Simulation summary

compound, theory, remark, calculated band gap excluding tail states [eV]
amorphous Ge23Sb17Te60, HSE06, a learned potential made the glass, 1.211